Computed values

Task: estimate the PBE+D3(BJ) result for As2PbSn in R3m.
Answer: volume of the unit cell (hexagonal axes) 405.0 Å³ and number of formula units Z 3

Q: What does r2SCAN+rVV10 give for Cu3Pt in Pm-3m?
A: The conventional cell volume is 49.40 Å³ and the number of formula units Z is 1.

Task: estimate the r2SCAN meta-GGA result for Al2Ni2ScTa in Cmc2_1.
Answer: unit cell volume 348.0 Å³, number of atoms in the cell 24 and volume per atom 14.50 Å³

Task: estimate the DFT (PBE) result for Bi2Cs3InTl2 in Cmcm.
Answer: cell volume V 1657 Å³ and number of formula units Z 4

Task: estimate the DFT (PBEsol) result for FeB-type YNi in Pnma.
Answer: volume of the conventional unit cell 154.7 Å³ and number of atoms in the cell 8

Task: estimate the rVV10 result for Hf2S2SeTe in P3m1.
Answer: unit cell volume (6 atoms) 152.5 Å³

Q: What does r2SCAN meta-GGA give for LiPS2 in Cc?
A: The cell volume V (Z = 4) is 306.2 Å³ and the volume per atom is 19.14 Å³.

Task: estimate the CHGNet 0.3.0 (machine-learned potential) result for BiInNSc in P3m1 (remark: doubtful: it relaxed to a cell whose proportions differ from the given one's by over 8%).
Answer: unit cell volume (4 atoms) 90.84 Å³

Q: What does r2SCAN meta-GGA give for CdSTe3Zn3 in Amm2?
A: The unit cell volume (16 atoms) is 443.2 Å³ and the volume per atom is 27.70 Å³.

Task: estimate the HSE06 hybrid DFT result for H2HfS in R3m.
Answer: volume of the unit cell (hexagonal axes) 129.1 Å³, number of formula units Z 3 and volume per atom 10.76 Å³

Task: estimate the r2SCAN meta-GGA result for Cd3Nb in Pm-3m.
Answer: volume of the conventional unit cell (Z = 1) 78.37 Å³

Q: What does r2SCAN+D4 give for Ga3AsO6 in Pm?
A: The volume of the unit cell (Z = 3) is 373.2 Å³.

Q: What does r2SCAN+rVV10 give for AgCl8In2Tl in R-3?
A: The unit cell volume (hexagonal axes, 36 atoms) is 980.6 Å³ and the volume per atom is 27.24 Å³.

Task: estimate the r2SCAN meta-GGA result for ILa2P in R-3m.
Answer: conventional cell volume (hexagonal axes) 379.6 Å³ and number of formula units Z 3

Q: What does AM05 give for stannite copper cadmium germanium selenide?
A: The unit cell volume is 376.6 Å³ and the number of atoms in the cell is 16.

Q: What does PET-OMAD-S (machine-learned potential) give for CHf2N in C2?
A: The volume of the unit cell (24 atoms) is 283.4 Å³.

Task: estimate the SevenNet-l3i5 (machine-learned potential) result for MgPb2S2Se in P-3m1.
Answer: unit cell volume 149.1 Å³ and number of atoms in the cell 6

Task: estimate the r2SCAN meta-GGA result for Sc4Nb3Se in Cmmm.
Answer: unit-cell volume 337.6 Å³ and number of atoms in the cell 16

Q: What does MACE-MPA-0 (machine-learned potential) give for Co2CuRu in I-4m2?
A: The unit cell volume (8 atoms) is 96.15 Å³ and the volume per atom is 12.02 Å³.

Task: estimate the r2SCAN+U+rVV10 result for AgFeO4Se in P2_1/c.
Answer: volume of the conventional unit cell 354.2 Å³ and number of atoms in the cell 28

Q: What does r2SCAN meta-GGA give for Pd3V2 in Cmcm?
A: The unit cell volume (Z = 4) is 282.6 Å³.

Task: estimate the DFT (PBE) result for L12 ScPt3 in Pm-3m.
Answer: unit cell volume 64.24 Å³ and number of formula units Z 1

Task: estimate the revTPSS result for Ba2O8SrV2 in R-3m.
Answer: cell volume V (hexagonal axes) 602.9 Å³ and number of formula units Z 3

Task: estimate the r2SCAN meta-GGA result for Ti2Ni3Si in P63/mmc.
Answer: cell volume (12 atoms) 148.6 Å³